BEEF-vdW, on RPBE's structures gives the (011) surface of NiPdSi2 in P21/m a H adsorption energy (BEEF-vdW) of -0.56 eV, a ΔE_CO* (BEEF-vdW) of -0.55 eV and a ΔΔE_ads(H − CO) from DFT with BEEF-vdW of 0.00 eV. BEEF-vdW, on RPBE's structures predicts that the hexagonal ScBC (0001) surface in No. 194 has a H adsorption energy (BEEF-vdW) of -1.17 eV, a ΔE_CO* (BEEF-vdW) of -2.54 eV and a ΔΔE_ads(H − CO) from DFT with BEEF-vdW of 1.38 eV.